According to DFT-r2SCAN, intermetallic NdZn₁₁ in I4₁/amd, no. 141 has an average imaginary part of the interband relative permittivity (800–2500 nm) of 45.
At the r2SCAN+U level, LaMnO3 in R-3c shows a lightness in the CIE L*a*b* color space of 29, a CIELAB a* of 32, a yellowness (b*) of -15 and a C* (CIELAB color) of 35.
At the DFT-HSE06 level, IrSnCoTe₂S in P2₁, no. 4 shows a calculated bandgap of 0.88 eV.
According to r2SCAN+rVV10, K₂TeBr₂Cl₄ in I4/m, no. 87 has an E_hull of 4 meV per atom, a cohesion energy of 2.79 eV atom⁻¹, a crystal density of 3.17 g/cm^3 and a SOC-corrected formation energy of -1.389 eV atom⁻¹.
At the r2SCAN+rVV10 level, C₁₆H₃₆I₈N₄O₄Pb₃ in P1̄, no. 2 shows an E_hull of 136 meV per atom, a cohesion energy of 3.98 eV atom⁻¹, a crystal density of 3.34 g/cm^3 and a SOC-corrected formation energy of -0.325 eV atom⁻¹.
At the DFT-PBEsol level, rubidium chromium fluoride (RbCrF₆) in R3̄, no. 148 shows a max. atomic spin moment m_s of 0.880 μ_B.
According to DFT-r2SCAN, BiWSbO6 in C2 has a maximum longitudinal piezoelectric stress coefficient of 4.15 C m⁻², a max. longitudinal piezo coefficient d of 65.5 pC/N, a maximum shear piezoelectric coefficient d of 126 pC/N, a magnitude of the piezoelectric charge constant under hydrostatic pressure of 48.4 pC/N, a largest longitudinal open-circuit electric field per unit uniaxial stress of 151 mV m/N and a maximum piezoelectric coupling k² for the thickness mode of 54.9 %.
At the DFT-r2SCAN level, a (1 1 0) slab of zinc beryllium selenide (ZnBeSe₂) in Pna2₁, no. 33 (top layer ZnSe, then ZnSe, from the bulk band edges) shows a surface ionization energy of 5.93 eV.
At the DFT-r2SCAN level, intermetallic MoIr₂Al₈ in Immm, no. 71 shows a bare intraband plasma frequency ħω_p of 2.79 eV, a smallest eigenvalue of the unscreened plasma frequency tensor of 1.36 eV, a lowest plasmon energy of 19.45 eV, an α_s (opaque sample) of 55 %, a visible light transmittance of a 10 nm film of 29 % and a width of the hyperbolic region of 0.21 eV.
According to DFT-PBEsol, NaBeAs in P4/nmm has a total (electronic + ionic) dielectric constant of 13.7.
At the r2SCAN + spin-orbit coupling level, n-type conduction in triclinic V₂Sr₂O₇ (remark: The electrons are so heavy that they may hop rather than move in bands, which the calculation assumes) shows a maximum PF/τ at room temperature of 3.6 ×10¹⁰ W/(m K² s) and a maximum PF/τ at 600 K of 3.7 ×10¹⁰ W/(m K² s).
At the DFT-r2SCAN level, intermetallic NbNiGa in F4̄3m, no. 216 shows a mass-specific isochoric heat capacity at 298 K of 0.310 J/(g K).
According to r2SCAN+rVV10, C₁₂H₁₂BiCl₃N₂ in P1̄, no. 2 has an E_hull of 177 meV per atom, a cohesion energy of 4.76 eV atom⁻¹, a crystal density of 2.29 g/cm^3 and a SOC-corrected formation energy of -0.188 eV atom⁻¹.
At the DFT-r2SCAN level, intermetallic Zr₃Pd₂Zn₄ in Cccm, no. 66 shows a Zn–Zn nearest-neighbor distance of 2.52 angstrom, a closest Pd–Zn contact distance of 2.60 angstrom and a Zr–Zr nearest-neighbor distance of 2.83 angstrom.
According to DFT-r2SCAN, praseodymium zirconium nitride (PrZrN₂) in R3̄m, no. 166 has a G-modulus of 129 GPa and a tensile modulus of 318 GPa.
At the r2SCAN+rVV10 level, Ba₆Si₂I₃Cl in C2/m, no. 12 shows a density of states at the Fermi level of 0.12 per eV per atom.
According to DFT-r2SCAN, manganese iron nitride (MnFeN₂) in P3̄m1, no. 164 has a total magnetic moment per atom of 0.24 Bohr magnetons per atom.
According to optB88-vdW, RbClF₆ in R3̄m, no. 166 has a lowest zone-centre optic mode frequency (negative when imaginary) of 32.17 cm⁻¹.
At the r2SCAN+rVV10 level, MnAsS4 in C2/m shows a closest Mn–S contact distance of 2.31 angstrom and a closest As–S contact distance of 2.41 angstrom.
At the DFT-r2SCAN level, strontium rhodium silicide (Sr₃Rh₄Si₄) in I4̄3m, no. 217 shows a lightness in the CIE L*a*b* color space of 71, a CIELAB a* of 6, a yellowness (b*) of 2 and a C* (CIELAB color) of 7.
At the DFT-r2SCAN level, ZnGa4Sn in P6/mmm shows a n(Sn 5s) per atom summed over filled states of 1.6, an occupied Sn 5s band center relative to the Fermi level of -6.17 eV, a n(Sn 5p) per atom summed over filled states of 2.0 and an occupied Sn 5p band center relative to the Fermi level of -3.40 eV.
At the DFT-r2SCAN level, Y5ZnAl4 in P4/mmm shows a density of states at the Fermi level of 0.40 per eV per atom.
According to HSE06 + spin-orbit coupling, AlCdSbTe in R3m, no. 160 has a Seebeck coefficient S_a of the undoped material at 900 K of -489 μV K⁻¹ and a S_c (undoped, 900 K) of -500 μV K⁻¹.
According to r2SCAN+U, LiTb2FeO6 in R-3 has a volume per atom of 10.4 Å^3/atom.